formula	space group	functional	volume per atom [Å³ per atom]
Cs$_2$Pu$_2$O$_7$	C2/m, monoclinic	r2SCAN+U	19.2